First-principles data

Calculations on ZnSn2Se3 in I4/mmm with PET-OMat-S (machine-learned potential) yield a volume per atom of 25.8 Å^3/atom. Calculations on CaRhZn in Pnma with r2SCAN yield a formation enthalpy of -0.48 eV atom⁻¹. With r2SCAN+rVV10, we obtain for KAu2UI8 in P-1 an energy above hull (E_hull) of 58 meV atom⁻¹, an atomization energy per atom of 2.88 eV atom⁻¹, a density ρ of 5.76 g/cm3 and a formation energy per atom including spin-orbit coupling of -0.694 eV atom⁻¹. Calculations on Y3PtO in Cmcm with r2SCAN+rVV10 yield a volume per atom of 20.4 Å^3/atom. Calculations on ZnGa2Te4 in P-42m with HSE06 yield a theoretical E_g (direct) of 1.419 eV. Experimentally, ZnGa2Te4 (defect chalcopyrite, I-4) has a band gap of 1.35 eV (298 K, structure uncertain). With r2SCAN + spin-orbit coupling, we obtain for conduction-band electrons in Ba8SrB6N12 in Pm-3m a thermopower S with 1e+18 carriers/cm³ at 900 K of -685 uV/K, a thermopower S with 1e+19 carriers/cm³ at 900 K of -487 uV/K, a thermopower S with 1e+20 carriers/cm³ at 900 K of -298 uV/K and a thermopower S with 1e+21 carriers/cm³ at 900 K of -136 uV/K. Calculations on TaVNi6 in Cmmm with HSE06 yield a longitudinal sound velocity v_l (polycrystalline) of 5.963 km s⁻¹, a polycrystalline shear wave velocity of 3.125 km s⁻¹ and a Debye temperature from elastic constants of 462.6 K. Calculations on holes in SbO2 in Pnna with r2SCAN + spin-orbit coupling yield a thermopower S with 1e+18 carriers/cm³ at 900 K of 798 uV/K, a thermopower S with 1e+19 carriers/cm³ at 900 K of 600 uV/K, a thermopower S with 1e+20 carriers/cm³ at 900 K of 401 uV/K and a thermopower S with 1e+21 carriers/cm³ at 900 K of 203 uV/K. Calculations on La3Pd7Ge4 in C2/m with r2SCAN yield a formation enthalpy of -0.85 eV atom⁻¹. With the study of a defect (r2SCAN, against HSE06's band edges), we obtain for Mg on Ga's site in Ga2BiP in I-42d a defect formation enthalpy at mid-gap E_F under the growth conditions most favourable to the defect of 0.66 eV. Calculations on Au2CuSb2Sn in R3m with PET-MAD-S 1.6 (machine-learned potential) yield a volume per atom of 23.6 Å^3/atom. With r2SCAN, we obtain for spinel ZnAl2Se4 an electron effective mass for density of states calculations of 1.0 m_e, an effective DOS N_c (T = 300 K) of 2.5e+19 per cm³, an energy difference between the first and second conduction bands of 0.00 eV, a hole effective mass m_p* of 0.56 m_e, a m*_DOS,h of 4.4 m_e and an effective DOS N_v (T = 300 K) of 2.3e+20 per cm³. With r2SCAN, we obtain for Ca3Hg3Sb4 in Cmc2_1 a magnetic moment of 0.00 μ_B/atom. Calculations on Er2Tc3Os in P63/mmc with r2SCAN yield a G of 35 GPa and a modulus of elasticity in tension of 100 GPa. Calculations on C16H12Cu2HgI4N2S in C2/c with r2SCAN+rVV10 shifted to the HSE06 gap yield a long-wavelength refractive index of 2.07, an ε_inf of 4.27, a refractive index at 589 nm of 2.21, a long-wavelength Δn of 0.255, a Δn at 589 nm of 0.330 and an absorption threshold for vertical transitions at α = 1 μm⁻¹ of 2.58 eV. With r2SCAN+U, we obtain for Cs3NpCl6 in C2/m an onset of opposite-spin states below the top of the valence band of 2.41 eV and an absolute difference between majority- and minority-spin CBM energies of 0.44 eV.